DFT results

amorphous Ta65Hf35 oxide was studied in r²SCAN+rVV10 (remark: a learned potential made the glass), where its density equals 8.00 g/cm³. Within hybrid DFT (HSE06), a substitutional Ga dopant neighboring a substitutional Te dopant in silicon-I is found to have a binding energy (positive if they attract) (Ga_Si(-1) + Te_Si(+2) → Ga_Si–Te_Si(+1)) of 1.31 eV and a binding energy (positive if they attract) (Ga_Si(-1) + Te_Si(+1) → Ga_Si–Te_Si(0)) of 0.97 eV. Ca2Al3Ga5 in C222 was studied in r²SCAN+SOC, where its density of states within about 0.2 eV of the Fermi level equals 0.226 states/eV per atom. Within DFT (r2SCAN), Si2(CN2)N2 in No. 41 is found to have an electron Frohlich coupling of 1.97, an electron polaron binding of 211 meV, an electron polaron mass of 1.8 m_e and a mean longitudinal polar phonon of 106 meV. silver magnesium fluoride (Ag7MgF12) in No. 148 was studied in hybrid DFT (HSE06), where its computed gap of one spin equals 3.56 eV. Within DFT (r2SCAN), the La-Pt-Cu compound La4Pt3Cu in No. 25 is found to have an absorption of a small sphere in water (400 to 700 nm) of 18 μm²/μm³ and an absorption of a small sphere in water (700 to 1350 nm) of 8.8 μm²/μm³. Within r²SCAN+rVV10, SnS in Cmc21 is found to have an elastic constant (C11) of 81.9 GPa, an elastic constant (C12) of 17.0 GPa, an elastic constant (C13) of 33.5 GPa, an elastic constant (C22) of 52.5 GPa, an elastic constant (C23) of 9.6 GPa and an elastic constant (C33) of 37.4 GPa. Zn2Si2PAs3 in No. 5 was studied in DFT (r2SCAN), where its lowest optical phonon at the zone centre (negative if imaginary) equals 86.52 cm⁻¹, its mean electronic relative permittivity equals 10.58 and its long-wavelength refractive index (mean over directions) equals 3.253. Ni7Si2Sb in No. 139 was studied in DFT (r2SCAN), where its field gradient Vzz (Si) equals 0.14 ×10²¹ V/m², its field gradient's asymmetry (Si) equals 0.00, its field gradient Vzz (Sb) equals -0.70 ×10²¹ V/m², its field gradient's asymmetry (Sb) equals 0.00, its quadrupole coupling size (Sb) equals 9.15 MHz and its highest NQR line (Sb) equals 2.75 MHz. calcium copper aluminum sulfide (CaCu2AlS4) in No. 121 was studied in DFT (r2SCAN), where its field gradient Vzz (S) equals -6.28 ×10²¹ V/m², its field gradient's asymmetry (S) equals 0.76, its quadrupole coupling size (S) equals 10.5 MHz and its highest NQR line (S) equals 5.76 MHz. the Y-Ru-Al compound Y4RuAl12 in No. 229 was studied in DFT (r2SCAN), where its elastic constant (C11) equals 167 GPa, its elastic constant (C12) equals 51.5 GPa and its elastic constant (C44) equals 60.2 GPa. Within DFT (r2SCAN), barium nickel gallium silicide (Ba2Ni4Ga3Si) in No. 115 is found to have a nearest neighbours (Ni–Ga) of 2.34 Å, a nearest neighbours (Ni–Si) of 2.34 Å and a nearest neighbours (Ba–Ni) of 3.44 Å. Within hybrid DFT (HSE06), a (110)-oriented surface of Ba-Pd-Cu-Ga compound BaPdCuGa2 in No. 129 (thickness t = 4.4 Å) is found to have a density of states within about 0.2 eV of the Fermi level of 0.356 states/eV per atom. a cubic PbSe(111)/rhombohedral Fe2O3(0001) stack was studied in r²SCAN+rVV10 with HSE06 band edges, where its valence offset (film less substrate) equals 2.55 eV. Within r²SCAN+U and HSE06, nickel gallium chromium oxide (NiGaCrO4) in No. 91 is found to have a largest longitudinal e of 0.00 C/m², a largest longitudinal d of 0.0 pC/N, a largest shear d of 0.1 pC/N, a size of hydrostatic d of 0.0 pC/N, a largest longitudinal g of 0.0 mV m/N and a largest thickness coupling k2 of 0.0 %. Zr3NiIr2Zn2In in No. 38 was studied in DFT (r2SCAN), where its bulk modulus equals 154 GPa. the La-Pt-Cu compound LaPtCu2 in No. 160 was studied in hybrid DFT (HSE06), where its lowest optical phonon at the zone centre (negative if imaginary) equals 74.37 cm⁻¹. Within r²SCAN+rVV10, tetragonal HfO2(100)/α-CdP2(100) is found to have a work of separation of 1.01 J/m², a shortest distance across of 2.18 Å and an interface dipole of -0.57 eV. Within r²SCAN+SOC, a (110)-oriented surface of Mg-Pt-Pd compound Mg3PtPd in No. 63 (thickness t = 8.8 Å) is found to have a work function of 3.72 eV. Within DFT (r2SCAN), K3ZrIr2O9 in P63/mmc (at 600 K) is found to have a lattice thermal conductivity of 2.0 W/(m K), an isotopically pure lattice thermal conductivity of 2.0 W/(m K), a lattice thermal conductivity in 100 nm grains of 1.7 W/(m K), a lattice thermal diffusivity of 0.70 mm²/s, an isochoric heat capacity of 2.85 MJ/(m³ K) and a heat capacity weighted anharmonic linewidth percent of frequency of 4.3. A (100)-oriented surface of gallium aluminum antimonide (Ga2AlSb3) in No. 119 (terminated by Ga2AlSb3 over Ga2AlSb3) was studied in r²SCAN+rVV10, where its surface energy equals 0.72 J/m2. Within DFT (r2SCAN), the Ni-Ga compound Ni7Ga in No. 225 is found to have a mean Bader basin volume (Ni) of 10.8 Å³ and a mean Bader basin volume (Ga) of 10.7 Å³. Tl4WF6 in P4/mnc was studied in r²SCAN+U, where its computed band gap with spin-orbit coupling equals 0.00 eV. Antimony-121 Mössbauer spectra of Co2Ti3Sb(PO4)6 in No. 1 was studied in DFT (r2SCAN), where its isomer shift against InSb (Sb) equals -10.24 mm/s, its quadrupole coupling (Sb) equals 0.87 mm/s, its field gradient Vzz (Sb) equals -1.98 ×10²¹ V/m² and its field gradient's asymmetry (Sb) equals 0.73.